First-principles data

r2SCAN predicts that InVO4 [Cmmm] has a unit cell volume (Z = 2) of 134.8 Å³ and a volume per atom of 11.23 Å³.
PBEsol predicts that B1 SrSe has a cell volume V (Z = 4) of 237.8 Å³.
PET-OMat-S (machine-learned potential) gives Ca2MgNi2 [Immm] a unit-cell volume of 209.0 Å³ and a number of formula units Z of 2.
HSEsol predicts that Tl2Sn2O7 [Fd-3m] has a unit cell volume (Z = 8) of 1089 Å³.
PET-OMat-S (machine-learned potential) predicts that CuAl3As2Te2 [P-4m2] has a unit cell volume of 205.2 Å³ and a number of atoms in the cell of 8.
rev-vdW-DF2 predicts that PtTeBr2 [P21/m] has a unit-cell volume of 233.4 Å³ and a number of atoms in the cell of 8.
PBEsol predicts that ScRhAu2 [I-4m2] has a volume of the conventional unit cell (8 atoms) of 130.7 Å³ and a volume per atom of 16.34 Å³.
PBEsol gives Ta4CN [C2/m] a unit cell volume of 160.8 Å³ and a number of atoms in the cell of 12.
LDA predicts that NbVFe2Sb2 [P-4m2] has a unit cell volume of 95.33 Å³ and a number of formula units Z of 1.
PBEsol predicts that beta-CuCl has a volume of the conventional unit cell of 73.62 Å³ and a number of atoms in the cell of 4.
MACE-MPA-0 (machine-learned potential) predicts that Ag2Al [Fmmm] has a volume of the conventional unit cell of 201.4 Å³, a number of atoms in the cell of 12 and a volume per atom of 16.78 Å³.
BEEF-vdW predicts that ZrNb2Mn [P4/mmm] has a conventional cell volume (4 atoms) of 70.03 Å³.
PBEsol gives CaCdPd5Zn5 [P3m1] a cell volume of 203.6 Å³ and a number of formula units Z of 1.
r2SCAN predicts that Cu5MoO4 [P-1] has a volume of the unit cell (Z = 2) of 226.6 Å³.
r2SCAN gives Pt2CdZn [P4/mmm] a conventional cell volume of 62.17 Å³ and a number of atoms in the cell of 4.
r2SCAN predicts that Ta3Pt5 [P4/mmm] has a volume of the unit cell of 131.0 Å³, a number of atoms in the cell of 8 and a volume per atom of 16.38 Å³.
r2SCAN gives Ti2TaMo3 [P3m1] a unit cell volume (6 atoms) of 97.19 Å³.
PBEsol gives Ag2ZnSnS4 [I-42m] a unit-cell volume of 355.9 Å³ and a number of formula units Z of 2.
r2SCAN predicts that GeSi3 [Cmme] has a unit-cell volume (16 atoms) of 350.2 Å³.
r2SCAN+rVV10 predicts that C28H12F4I2N2 [P-1] has a unit cell volume of 559.2 Å³ and a number of formula units Z of 1.
rev-vdW-DF2 gives hexagonal-diamond Ge [P63/mmc] a cell volume (4 atoms) of 95.63 Å³ and a volume per atom of 23.91 Å³.
r2SCAN gives Cs5SiBiAs2 [Pnma] a volume of the conventional unit cell of 1503 Å³ and a number of formula units Z of 4.
PET-OMAD-S (machine-learned potential) gives YInNb2O8 [P2] a volume of the unit cell of 146.9 Å³ and a number of atoms in the cell of 12.
r2SCAN+rVV10 predicts that C13H14N4S [Pc] has a volume of the conventional unit cell (Z = 2) of 609.3 Å³.